DFT results

When Ta2MoGe2Si4 in C2 (at 3 GPa) is calculated with GGA-PBEsol, the D(E) averaged from about 0.2 eV below to about 0.2 eV above EF is 0.324 states/eV per atom.
We ran MGGAC on Ni4PdCo3 in C2/m (remark: doubtful: the run may have ended in a false, metastable or unconverged electronic or spin state) and found that its D(E) averaged from about 0.2 eV below to about 0.2 eV above EF is 0.782 states/eV per atom, its spin polarisation in the vicinity of the Fermi level is -67.73 % and its largest single-site spin moment (m_max) is 2.024 μ_B.
When CoZrMg in Cmcm (at 6 GPa) is calculated with vdW-DF3-opt1, the D(E) averaged from about 0.2 eV below to about 0.2 eV above EF is 0.675 states/eV per atom.
When A15 SnV3 is calculated with GAM, the D(E) averaged from about 0.2 eV below to about 0.2 eV above EF is 1.614 states/eV per atom.
When AlZrGe in Cmcm is calculated with MS2, the D(E) averaged from about 0.2 eV below to about 0.2 eV above EF is 0.452 states/eV per atom.
We ran HSE on ZnRu2W in Fm-3m and found that its D(E) averaged from about 0.2 eV below to about 0.2 eV above EF is 0.063 states/eV per atom, its VRH shear modulus G is 142.2 GPa, its Young's modulus (Voigt–Reuss–Hill average) is 366.7 GPa, its elastic tensor component C11 is 456.2 GPa, its elastic tensor component C12 is 206.9 GPa and its elastic tensor component C44 is 155.3 GPa.
We ran r2SCAN+SOC on IrRuZrSc in F-43m and found that its D(E) averaged from about 0.2 eV below to about 0.2 eV above EF is 0.240 states/eV per atom.
When Pd3CdMgSi in R3m (ε = +1.6% along [1-100], all other strain components zero) is calculated with r²SCAN, the D(E) averaged from about 0.2 eV below to about 0.2 eV above EF is 0.203 states/eV per atom, the energy difference ΔE with respect to the unstrained lattice is 2.567 meV atom⁻¹ and the uniaxial stress (tension positive) is 3.094 GPa.
When ZrPtNi4 in F-43m (at 2.5 GPa) is calculated with LDA, the D(E) averaged from about 0.2 eV below to about 0.2 eV above EF is 1.010 states/eV per atom.
We ran r²SCAN on HfIr2Ga in I4/mmm and found that its D(E) averaged from about 0.2 eV below to about 0.2 eV above EF is 0.206 states/eV per atom, its avg. Fermi velocity vF is 9.364 10⁵ m/s, its unscreened plasma energy averaged over polarisation directions is 5.614 eV, its ab-plane unscreened plasma frequency is 2.375 eV, its ωp ∥ c is 9.126 eV and its ρ0λ averaged over transport directions is 15.22 10⁻¹⁶ Ω m².
We ran v2-sregTM on the (10-10) surface plane of VHf2C3 in P-3m1 (10.9 Å thin film) and found that its D(E) averaged from about 0.2 eV below to about 0.2 eV above EF is 0.501 states/eV per atom.
We ran HSE on Y2PdAu3Ga4 in P-4m2 (on the lattice of Y2PdCu3Ga4) and found that its D(E) averaged from about 0.2 eV below to about 0.2 eV above EF is 0.376 states/eV per atom.